Computed values

r2SCAN run on AlCo4Ga3 [P4/mmm, No. 123] finished: ε2^inter(3 eV) = 8.6, ε2^inter(5 eV) = 10
r²SCAN+rVV10 run on C5H12CuIN2S [P-1, No. 2] finished: average electron effective mass = 2.70 m_0
r2SCAN run on HfGe [Pnma] finished: Fermi-level density of states = 0.17 per eV per atom
r2SCAN run on AuHfNbTi [P4mm, No. 99] finished: atomic volume = 18.3 Å³/atom